r2SCAN+rVV10 gives cubic Cr4AlCuTe8 (space group F-43m) (temperature: 300 K) a median free path (heat carriers) of 140 nm, a median speed (heat carriers) of 2.0 km/s and a median lifetime (heat carriers) of 55 ps.